DFT results

At the PBEsol level, PrNiGe (P63/mmc) (remark: other calculations of this phase find no net moment) shows a total spin moment of 1.69 μB/formula unit.